DFT results

- non-crystalline Ge43Sb23Se18Te16: r²SCAN+rVV10 (remark: a learned potential made the glass) density 5.399 g/cm³, Young's modulus 33.929 GPa, mean coordination 3.163, mean bond length 2.627 Å, formation energy 0.031 eV/atom